| Formula | Symmetry | Theory | States at the Fermi level [per eV per atom] |
|---|---|---|---|
| Ni<sub>2</sub>Rh<sub>5</sub>Ir<sub>2</sub> | P-1 | r2SCAN meta-GGA | 1.20 |
| Ta<sub>2</sub>IrGa<sub>3</sub> | P6<sub>3</sub>/mmc | r2SCAN meta-GGA | 0.42 |
| Cu3Ag | Pmmm | r2SCAN meta-GGA | 0.27 |
| Li<sub>2</sub>TiOsO<sub>6</sub> | R3 | r2SCAN meta-GGA | 0.29 |
| LaYCu<sub>4</sub>Sn<sub>4</sub> | P4mm | r2SCAN meta-GGA | 0.32 |
| Ag<sub>4</sub>S<sub>2</sub>F | Cmcm | r2SCAN meta-GGA | 0.23 |
| YCoAl | Pnma | r2SCAN meta-GGA | 0.41 |
| Ca<sub>2</sub>Ni<sub>2</sub>Sn | Immm | r2SCAN meta-GGA | 0.64 |